crystal & space group & case & method & remark & result \\
\hline
ScGe$_{3}$As$_{5}$ & P3m1 & - & r2SCAN+rVV10 & - & D$_{calc}$ 5.20 g/cm^3; formation energy with respect to competing phases 47 meV atom⁻¹; E$_{coh}$ 3.88 eV/atom; electronic DOS g(E$_{F}$) 0.08 per eV per atom \\
Sc$_{4}$Co$_{7}$Si$_{6}$ & Im$\bar{3}$m & - & r2SCAN & - & net magnetic moment μ 0.0 μB per atom \\
LaHO$_{2}$ & P2$_{1}$/m & - & MACE-MPA-0 (machine-learned potential) & - & cell volume per atom 14 Å3/atom \\
PbCd3SeTe3 & Pmm2 & - & r2SCAN & - & cell volume per atom 36 Å3/atom \\
LaCeN2 & R-3m & - & r2SCAN & - & net magnetic moment μ 0.0 μB per atom \\
SrMnWO$_{6}$ & P6$_{3}$22 & - & r2SCAN+U & - & D$_{calc}$ 5.84 g/cm^3; formation energy with respect to competing phases 39 meV atom⁻¹ \\
Ni$_{3}$PtTe$_{8}$ & C2/m & - & r2SCAN+rVV10 & - & elastic constant C$_{11}$ 54.3 GPa; elastic constant C$_{12}$ 29.7 GPa; elastic constant C$_{13}$ 30.5 GPa; elastic constant C$_{22}$ 147 GPa; elastic constant C$_{23}$ 46.0 GPa; elastic constant C$_{33}$ 148 GPa \\
Ca2SeS & I-42d & - & r2SCAN+rVV10 & - & net magnetic moment μ 0.0 μB per atom \\
monolayer MoS2 on PdTe2 & - & - & r2SCAN+rVV10 & - & unrelaxed separation energy per unit area 0.289 J/m2; monolayer–substrate separation 3.409 Å; contact work function 4.797 eV; vacuum-level shift ΔE$_{vac}$ upon sheet adsorption 0.097 eV \\
AgCu4Er & F-43m & - & r2SCAN & - & elastic constant C$_{11}$ 183 GPa; elastic constant C$_{12}$ 94.1 GPa; elastic constant C$_{44}$ 44.2 GPa \\
SrAg$_{6}$F$_{8}$ & R$\bar{3}$ & holes & HSE06 + SOC & The holes are so heavy that they may hop rather than move in bands, which the calculation assumes & thermopower at 900 K for a doping level of 1e+18 cm⁻³ 931 uV/K; thermopower at 900 K for a doping level of 1e+19 cm⁻³ 733 uV/K; thermopower at 900 K for a doping level of 1e+20 cm⁻³ 534 uV/K; thermopower at 900 K for a doping level of 1e+21 cm⁻³ 338 uV/K \\
NpIBr3 & Pmma & - & r2SCAN+rVV10 & - & cell volume per atom 37 Å3/atom \\